Formula; Symmetry; Method; Result
MgPtCu4; F-43m, no. 216; r2SCAN; "density of states at the Fermi energy including spin-orbit interaction 0.37 per eV per atom; cohesive energy including spin-orbit coupling 3.94 eV/atom"
Ag2AuF; P4/mmm, no. 123; r2SCAN; density of states at the Fermi energy including spin-orbit interaction 0.14 per eV per atom